Simulation summary

VNiSi [Pnma] by r2SCAN meta-GGA -> minimum nickel–silicon bond distance d_min 2.27 Å, minimum vanadium–silicon bond distance d_min 2.50 Å
LaMgGeBr [R3̄m] by r²SCAN+rVV10 -> ab-plane hole mass 1.6 m_e, hole effective mass along c 16 m_e
BaMnGe [P4/nmm], biaxial ε_∥ = -3%, (100) plane by PBEsol+SOC -> magnetic moment 1.1 μ_B/atom
KZrSbO5 [C2/c], on the lattice of KZrPO5 by DD-RSH-CAM -> computed min. direct gap 5.593 eV
CoNiPdInSb [Pmm2], SL with (m, n) = (1, 1) by r2SCAN meta-GGA (remark: doubtful: it includes the strain energy of another functional's geometry) -> enthalpy of formation -0.1 eV atom⁻¹
SrRhTeO₆ [P3̄1c] by r2SCAN meta-GGA -> zz component of the Te electric-field-gradient tensor in its principal axis system 9.25 ×10²¹ V/m², EFG asymmetry (Te) 0.17, zz component of the O electric-field-gradient tensor in its principal axis system -11.5 ×10²¹ V/m², EFG asymmetry (O) 0.74, O NQCC (absolute value) 7.14 MHz, highest ν_NQR(O) 1.97 MHz
YMnAlS₄ [Imma] by r2SCAN meta-GGA -> maximum phonon frequency 444 cm-1, frequency of the uppermost LO branch as q → 0 438 cm-1, first moment of the normalized phonon density of states 216 cm-1, first-moment Debye temperature 414 K, largest gap in the vibrational density of states (VDOS) 50 cm-1, phonon zero-point energy E_ZP 40.1 meV per atom
Ba₃SrZn₂W₂O₁₂ [R3m], O vacancy defect (VO), Wyckoff site 9b, x = 0.17, y = 0.83, z = 0.08 by r²SCAN with HSE06 band edges (remark: further charges may be stable) -> E_ZPL (hole capture, initial charge 0) 3.55 eV, Franck-Condon shift d_FC for capture of a hole by a center of charge 0 1.49 eV, ⟨ħω⟩ (h⁺ capture, initial q = 0) 40 meV, lower bound on the Huang–Rhys factor S for hole capture in charge state 0 37.4, classical activation energy for non-radiative capture of a hole by the defect with charge 0 0.71 eV, peak photon energy emitted if hole capture by the 0 charge state is radiative 2.06 eV
K2Zn(NH2)4 [P21/c] by r2SCAN meta-GGA -> electron effective mass 0.45 m_e
LaPd4Zn [Cmmm] by PET-OMat-S (machine-learned potential) -> lowest zone-center optical phonon frequency (negative if imaginary) 51.30 cm-1
Mg₃Rh₃In [R3̄m] by GGA-PBEsol -> c33 177.6 GPa, c44 60.55 GPa, ν_H 0.269, polycrystalline longitudinal elastic wave velocity v_l 5.329 km/s, transverse elastic wave velocity in the polycrystal 2.995 km/s, Debye temperature Θ_D from the average sound velocity 386.0 K
Y₂FeRhAl₄ [Amm2] by r2SCAN meta-GGA -> mean atomic volume 19 Å³ per atom